HfNiPdPt (#47)
functional: r2SCAN
remark: metallic, and in good metals electrons carry most of the heat
electronic thermal conductivity by Wiedemann Franz at 300 K: 67 W/(m K)
bulk over shear modulus: 2.11
longitudinal sound speed: 4.82 km/s
transverse sound speed: 2.60 km/s
mean sound speed: 2.90 km/s
Debye temperature: 351 K
minimum lattice thermal conductivity: 0.92 W/(m K)